1. AlP in Pa-3: MACE-MPA-0 (machine-learned potential) cell volume V 309.0 Å³, number of formula units Z 8
2. TaVCrC2 in R3m: PET-OMat-S (machine-learned potential) unit cell volume (hexagonal axes) 162.0 Å³, number of formula units Z 3
3. Ta5Mo4 in I4/mmm: EAM (force field) cell volume V 302.9 Å³, number of atoms in the cell 18
4. Pd2CuZn3 in P4/mmm: r²SCAN unit cell volume (6 atoms) 80.64 Å³
5. Hf2CSi in Pmmn: PBE cell volume V (8 atoms) 126.4 Å³, volume per atom 15.80 Å³
6. PdSeS in P21: r2SCAN+rVV10 cell volume V (6 atoms) 123.5 Å³
7. HgIn4As4Te in R3m: SOGGA unit cell volume (hexagonal axes, 30 atoms) 872.5 Å³
8. Li2AgAl in F-43m: LDA volume of the unit cell (Z = 4) 231.7 Å³
9. AlZrMoS5 in I-4m2: r2SCAN+rVV10 cell volume V (Z = 16) 2518 Å³
10. NbSi3C4 in P3m1: PBEsol cell volume 89.78 Å³, number of formula units Z 1
11. Y3Au4In7 in C2/m: r²SCAN unit cell volume (28 atoms) 639.2 Å³
12. SrCdCu4O6 in Pmm2: HSE06 cell volume (Z = 1) 152.2 Å³